r2SCAN run on tetragonal Nd2BiO2 (No. 139) finished: volume of the conventional unit cell = 224.6 Å³, number of formula units Z = 2
r2SCAN+rVV10 run on monoclinic C12H10CrO6 (No. 4) finished: conventional cell volume (Z = 2) = 592.2 Å³
PBEsol run on orthorhombic CeCoGe3 (No. 42) finished: unit cell volume (Z = 4) = 348.6 Å³, volume per atom = 17.43 Å³
r2SCAN+rVV10 run on W2Se3Te (P3m1) finished: unit cell volume = 130.9 Å³, number of atoms in the cell = 6, volume per atom = 21.81 Å³
r2SCAN run on Lu2Fe9Ga (P-6m2) finished: volume of the conventional unit cell (12 atoms) = 175.8 Å³
MACE-MPA-0 (machine-learned potential) run on hexagonal CdAl2SnO6 (No. 187) finished: unit cell volume (Z = 1) = 127.7 Å³, volume per atom = 12.77 Å³
MACE-MPA-0 (machine-learned potential) run on Pb4Ge3Sn (P3m1) finished: unit cell volume (8 atoms) = 269.8 Å³
HSE06 run on perovskite bismuth indate (No. 33) finished: unit cell volume = 283.6 Å³, number of formula units Z = 4
PBEsol run on D0c Pt3Al finished: volume of the unit cell (Z = 4) = 232.7 Å³
r2SCAN+rVV10 run on trigonal InGaTe (No. 156) finished: unit cell volume (Z = 1) = 80.67 Å³, volume per atom = 26.89 Å³
PBEsol run on trigonal In4P2BiSb (No. 156) finished: volume of the conventional unit cell = 244.0 Å³, number of atoms in the cell = 8
r2SCAN run on monoclinic TaSbO (No. 14) finished: volume of the conventional unit cell = 213.2 Å³, number of atoms in the cell = 12
MACE-MPA-0 (machine-learned potential) run on tetragonal ThPS (No. 129) finished: unit cell volume = 127.1 Å³, number of formula units Z = 2
PBEsol run on orthorhombic KNaMgSiS4 (No. 23) finished: cell volume (16 atoms) = 341.7 Å³, volume per atom = 21.36 Å³
r2SCAN+rVV10 run on trigonal RbKZn2P2 (No. 164) finished: unit cell volume = 148.1 Å³, number of formula units Z = 1
r2SCAN+U run on rhombohedral FrFe(CO3)2 (No. 148) finished: unit cell volume (hexagonal axes) = 435.0 Å³, number of atoms in the cell = 30
r2SCAN+rVV10 run on RhAl3 (P63/mmc) finished: unit-cell volume (8 atoms) = 120.9 Å³
PBEsol run on orthorhombic Cd3SnS2Se2 (No. 25) finished: volume of the conventional unit cell (Z = 1) = 175.3 Å³
EAM (force field) run on tetragonal Fe2NiPt (No. 123) finished: volume of the unit cell = 46.99 Å³, number of formula units Z = 1, volume per atom = 11.75 Å³
r2SCAN run on tetragonal RuNi6Cu (No. 123) finished: unit cell volume (Z = 1) = 89.17 Å³
PBE+U run on rhombohedral SrCrI6O18 (No. 146) finished: conventional cell volume (hexagonal axes, Z = 3) = 1235 Å³
r2SCAN run on monoclinic Zn15AuO12S4 (No. 8) finished: unit-cell volume (Z = 2) = 876.2 Å³, volume per atom = 13.69 Å³
r2SCAN run on orthorhombic MgHg2ZnTe4 (No. 25) finished: cell volume = 265.7 Å³, number of formula units Z = 1
PET-OMat-S (machine-learned potential) run on tetragonal SmCuGe (No. 129) (remark: not the ground state) finished: unit cell volume = 120.7 Å³, number of formula units Z = 2